Calculations on a (011) slab of ReC12As3N12F32 (P1, #1) with r2SCAN yield a surface energy γ of 0.04 J/m^2.
With HISS, we obtain for a (11-20) slab of Sc4InC2S (P-6m2, #187) (6.7 Å film) (remark: doubtful: it includes the strain energy of another functional's geometry) a surface energy γ of 1.62 J/m^2.
Calculations on a (010) slab of LuMoO4F (P21/c, #14) with r2SCAN yield a surface energy γ of 0.50 J/m^2.
Calculations on a (0001) slab of hexagonal Mn3Sn (P63/mmc, #194) with r2SCAN yield a surface energy γ of 1.03 J/m^2.